Computed values

- Ag2BeSiSe4 (space group I-4), Li on Be's site, in the growth that favours it most: r2SCAN with HSE06 band edges formation energy with Fermi level at valence band top (charge 0) 0.90 eV, formation energy with Fermi level at valence band top (charge -1) 1.09 eV
- Al2SbAs (space group #115), Mn_Al defect, growth conditions most conducive to defect formation: r2SCAN+rVV10 with HSE06 band edges formation energy with Fermi level at valence band top (charge +2) 1.70 eV, formation energy with Fermi level at valence band top (charge -1) 1.44 eV
- MgAgSb (space group I-4c2), Te on Sb's site, in the growth that favours it most: r2SCAN with HSE06 band edges (remark: further charges may be stable) formation energy with Fermi level at valence band top (charge +1) 0.78 eV, formation energy with Fermi level at valence band top (charge 0) 1.07 eV
- IrPS (space group #198), V_S defect, growth conditions most conducive to defect formation: r2SCAN with HSE06 band edges formation energy with Fermi level at valence band top (charge +2) 1.19 eV, formation energy with Fermi level at valence band top (charge +1) 2.00 eV, formation energy with Fermi level at valence band top (charge 0) 2.96 eV, formation energy with Fermi level at valence band top (charge -1) 5.05 eV, formation energy with Fermi level at valence band top (charge -2) 7.55 eV